DFT results

crystal; symmetry; functional; remark; result
HfNb2Pd5Pt4; I4/mmm; r²SCAN; -; "energy above hull 27 meV/atom; cohesive energy 5.93 eV/atom; states at Fermi level 0.40 per eV per atom; unenhanced Sommerfeld coefficient 11.3 mJ/(mol K²); density 14.86 g/cm³; formation energy with spin-orbit coupling -0.712 eV/atom"
PdRhF6; R-3; r²SCAN; -; "isochoric heat capacity (50 K) 28.8 J/(mol K); isochoric heat capacity (100 K) 75.2 J/(mol K); isochoric heat capacity (200 K) 136.8 J/(mol K); isochoric heat capacity (298 K) 164.8 J/(mol K); isochoric heat capacity (600 K) 189.6 J/(mol K); isochoric heat capacity (1000 K) 196.0 J/(mol K)"
MgRu6As4; P-6m2; r²SCAN; -; "energy above hull 63 meV/atom; cohesive energy 4.90 eV/atom; states at Fermi level 0.43 per eV per atom; unenhanced Sommerfeld coefficient 11.2 mJ/(mol K²); density 9.36 g/cm³"
Sc2SeS; R3m; PET-OMAD-S (machine-learned potential); -; "lowest optical phonon at the zone centre (negative if imaginary) 189.3 cm⁻¹; mean linear thermal expansion coefficient at 300 K 12.42 10⁻⁶/K; thermal expansion coefficient across the c axis at 300 K 12.28 10⁻⁶/K; thermal expansion coefficient along the c axis at 300 K 12.70 10⁻⁶/K; mean Grüneisen parameter at 300 K 1.737; heat capacity at constant pressure at 300 K 93.20 J/(mol K)"
Er3Au3Sb4; I-43d; r²SCAN; -; "vibrational entropy (50 K) 80 J/(mol K); vibrational entropy (100 K) 200 J/(mol K); vibrational entropy (200 K) 356 J/(mol K); vibrational entropy (298 K) 452 J/(mol K); vibrational entropy (600 K) 624 J/(mol K); vibrational entropy (1000 K) 751 J/(mol K)"
Fe5Pt6Ge; Immm; r²SCAN; -; "energy above hull 36 meV/atom; cohesive energy 5.43 eV/atom; states at Fermi level 0.56 per eV per atom; unenhanced Sommerfeld coefficient 15.7 mJ/(mol K²); density 14.95 g/cm³; formation energy with spin-orbit coupling -0.308 eV/atom"
Sc2PdCu2; I4/mmm; r²SCAN; -; "energy above hull 12 meV/atom; cohesive energy 4.49 eV/atom; states at Fermi level 0.40 per eV per atom; unenhanced Sommerfeld coefficient 4.75 mJ/(mol K²); density 6.68 g/cm³"
a-Fe78Nb9P13; -; r²SCAN; "a learned potential made the glass; some cells are partly ordered"; "vibrational entropy at 300 K 3.48 k_B per atom; zero-point energy 38.5 meV/atom"